First-principles data

Crystal, Symmetry, Functional, Remark, Relative energy E_rel (reference: Pmmn ordering) [meV/atom]
NbMoSe4, "Pmma, no. 51", PET-OMAD-S (machine-learned potential), doubtful: it includes the strain energy of another functional's geometry, -0.046